First-principles data

Formula; Space group; Case; Method; Result
BaScSe2F; P4/mmm; on the lattice of BaScS2F; r²SCAN; "⟨dNN⟩ 2.510 Å; average of the 2 shortest interatomic distances from the Se site 2.553 Å"
Ca3PdIn3Ge2; P-62m; (10-10) surface, 18.9 Å film; r²SCAN; "⟨dNN⟩ 2.882 Å; extent of the slab's atomic coordinates along the surface normal 17.91 Å; smallest interatomic separation 2.742 Å"
Li3Ga; Fm-3m; (110) in-plane biaxial strain of -3.6%, no out-of-plane cell relaxation; r²SCAN; "⟨dNN⟩ 2.644 Å; shortest Ga–neighbor distance in the first coordination shell 2.649 Å; longest Ga bond length in the first coordination shell 2.709 Å"
Zn3Cd3S5Se; P1; on the lattice of Mg3Zn3S5Se; r²SCAN; "⟨dNN⟩ 2.353 Å; average of the 4 shortest interatomic distances from the Cd site 2.514 Å"
ordered Sn0.5Ge0.5O2; -; two-dimensional structure; r²SCAN; "⟨dNN⟩ 1.955 Å; distance between the outermost atomic planes 1.967 Å; a 3.036 Å; b-axis lattice constant 5.263 Å; average of the 3 shortest interatomic distances from the O site 2.010 Å"
Sc2TeS; R-3m; on the lattice of Y2TeS; GGA-PBEsol; "⟨dNN⟩ 2.790 Å; average of the 3 shortest interatomic distances from the Sc site 2.675 Å"
Bi3SbO2Te4; Cm; on the lattice of Bi3SbO2Se4; r²SCAN; "⟨dNN⟩ 2.488 Å; average Te-site bond length (first coordination sphere) 3.184 Å"
(100)-oriented SrMnGe surface; P4/nmm; 6.0 Å thin film; GGA-PBEsol; "⟨dNN⟩ 2.634 Å; extent of the slab's atomic coordinates along the surface normal 4.849 Å; smallest interatomic separation 2.370 Å"
ScAlGe; -; (100) slab, thickness: approx. 8 Å, indexing: ordered cell, substitution: Ga for outermost Al; GGA-PBEsol; "⟨dNN⟩ 2.645 Å; distance between the outermost atomic planes 6.555 Å; separation between a replacement atom and the closest atom in the rest of the thin film 2.636 Å"
ordered GaTe0.5Se0.5; -; two-dimensional structure; r²SCAN; "⟨dNN⟩ 2.505 Å; distance between the outermost atomic planes 4.843 Å; a 3.935 Å; average of the 4 shortest interatomic distances from the Ga site 2.539 Å"
LaCo2Sn2B; P4/mmm; on the lattice of LaCo2Ga2B; r²SCAN; "⟨dNN⟩ 2.304 Å; average of the 4 shortest interatomic distances from the Sn site 2.493 Å"
(10-10)-oriented BaPt2In surface; P63/mmc; 12.0 Å thin film; r²SCAN; "⟨dNN⟩ 2.808 Å; extent of the slab's atomic coordinates along the surface normal 10.44 Å; smallest interatomic separation 2.635 Å"
Cs2SrGe2Se2S2; C2/m; in the unit cell of Cs2SrSn2Se2S2; r²SCAN; "⟨dNN⟩ 2.798 Å; average of the 3 shortest interatomic distances from the Ge site 2.549 Å"
MoRu4Co; P-6m2; (11-20) surface, 6.7 Å film; r²SCAN; "⟨dNN⟩ 2.538 Å; extent of the slab's atomic coordinates along the surface normal 5.457 Å; smallest interatomic separation 2.392 Å"
(010)-oriented CaPtAl surface; Pbcm; 7.5 Å thin film; r²SCAN; "⟨dNN⟩ 2.623 Å; extent of the slab's atomic coordinates along the surface normal 6.540 Å; smallest interatomic separation 2.423 Å"
AsOF; Pna21; +3% axial strain along [001] at fixed cross-section; r²SCAN+D3(BJ); "⟨dNN⟩ 1.768 Å; shortest O–neighbor distance in the first coordination shell 1.773 Å; longest O bond length in the first coordination shell 1.801 Å"
EuAgTeF; P4/nmm; on the lattice of EuAgSeF; GGA-PBEsol; "⟨dNN⟩ 2.617 Å; average of the 4 shortest interatomic distances from the Te site 2.792 Å"
sudovikovite (platinum diselenide); -; +1.5% axial strain along [11-20] at fixed cross-section; r²SCAN+D3(BJ); "⟨dNN⟩ 2.514 Å; shortest Pt–neighbor distance in the first coordination shell 2.514 Å; longest Pt bond length in the first coordination shell 2.524 Å"
SnPb2CGe2; I-4m2; +3.6% [001]/[110] shear strain; r²SCAN; "⟨dNN⟩ 2.512 Å; shortest C–neighbor distance in the first coordination shell 2.412 Å; longest C bond length in the first coordination shell 2.431 Å"
Cs2K2Mg4SbP3; I4mm; on the lattice of Cs2K2Mg4SbAs3; HSE; "⟨dNN⟩ 2.977 Å; average of the 4 shortest interatomic distances from the P site 2.675 Å"
Pd4AuIn; C2/m; (001) in-plane biaxial strain of +1.6%, no out-of-plane cell relaxation; r²SCAN; "⟨dNN⟩ 2.854 Å; shortest In–neighbor distance in the first coordination shell 2.854 Å; longest In bond length in the first coordination shell 2.891 Å"
Rb2CdO2; Ibam; in the unit cell of Rb2ZnO2; r²SCAN; "⟨dNN⟩ 2.401 Å; average of the 4 shortest interatomic distances from the Cd site 2.197 Å"
(101)-oriented Zr2TiZn3 surface; P4/mmm; 12.2 Å thin film; r²SCAN; "⟨dNN⟩ 2.770 Å; extent of the slab's atomic coordinates along the surface normal 11.64 Å; smallest interatomic separation 2.675 Å"
HfZrTiS6; Cm; +2.4% axial strain along [010] at fixed cross-section; r²SCAN+D3(BJ); "⟨dNN⟩ 2.484 Å; shortest Zr–neighbor distance in the first coordination shell 2.529 Å; longest Zr bond length in the first coordination shell 2.582 Å"
HfW2VO8; C222; in the unit cell of HfTi2VO8; r²SCAN; "⟨dNN⟩ 1.944 Å; average of the 6 shortest interatomic distances from the W site 1.944 Å"
HfIrSb; F-43m; in the unit cell of TiIrSb; r²SCAN; "⟨dNN⟩ 2.659 Å; average of the 4 shortest interatomic distances from the Hf site 2.659 Å"
(11-20)-oriented In4NP3 surface; P3m1; 8.0 Å thin film; r²SCAN; "⟨dNN⟩ 2.362 Å; extent of the slab's atomic coordinates along the surface normal 6.877 Å; smallest interatomic separation 2.054 Å"
(110)-oriented NbIr4Al5 surface; P4/mmm; 6.3 Å thin film; r²SCAN; "⟨dNN⟩ 2.556 Å; extent of the slab's atomic coordinates along the surface normal 4.468 Å; smallest interatomic separation 2.483 Å"
La2Pt3ZnSn4; P-4m2; (001) in-plane biaxial strain of +3%, no out-of-plane cell relaxation; r²SCAN; "⟨dNN⟩ 2.866 Å; shortest Sn–neighbor distance in the first coordination shell 2.665 Å; longest Sn bond length in the first coordination shell 2.759 Å"